Simulation summary

Formula & Symmetry & System & Method & WF [eV] \\
\hline
BaCoSi$_{2}$(100) & Pmmn & 7.7 Å slab & vdW-DF3-opt1 & 3.14 \\